Task: estimate the r2SCAN+rVV10 result for Fm-3m TiC(100) on P42/mnm TaO2(110).
Answer: work of separation 1.90 J m⁻², minimum atom–atom distance between film and substrate 2.06 angstrom and ΔΦ (TiC relative to TaO₂) 0.917 eV

Task: estimate the r2SCAN+rVV10 result for I41md TaAs(103) on F-43m AlAs(110) (remark: this method failed a lab check: work of separation).
Answer: work of separation 0.88 J m⁻²

Q: What does r2SCAN+rVV10 give for 4H SiC (101̄0)/cubic MgRh₂O₄ (111)?
A: The work of separation is 3.67 J m⁻², the minimum atom–atom distance between film and substrate is 1.72 angstrom and the dipole-induced potential shift at the interface is 2.77 eV.

Q: What does r2SCAN+rVV10 give for sulvanite-type Cu₃TaTe₄ (100)/cubic Ge (110)?
A: The work of separation is 0.737 J m⁻², the minimum atom–atom distance between film and substrate is 2.43 angstrom and the dipole-induced potential shift at the interface is -0.670 eV.

Task: estimate the r2SCAN+rVV10 result for bilayer SrThBr6.
Answer: work of separation 0.44 J m⁻², interlayer shear stiffness 57.6 GPa/nm and interlayer gap between outermost atomic planes 1.196 angstrom

Q: What does r2SCAN+rVV10 give for Fm-3m ErAs(100) on Fm-3m TbAs(100)?
A: The work of separation is 1.89 J m⁻², the minimum atom–atom distance between film and substrate is 2.87 angstrom and the ΔΦ (ErAs relative to TbAs) is 0.114 eV.

Task: estimate the r2SCAN+rVV10 result for Al3Sc(111) on TiC(001) (rock salt structure).
Answer: work of separation 2.32 J m⁻², W_adh (upper limit 2 × metal surface energy) 2.32 J m⁻², equilibrium contact angle 57.0 deg and interfacial spacing d 1.82 angstrom

Task: estimate the r2SCAN+rVV10 result for rhombohedral Ba₂NF (0001)/rhombohedral Sb₂TeSe₂ (0001).
Answer: work of separation 0.51 J m⁻² and minimum atom–atom distance between film and substrate 3.26 angstrom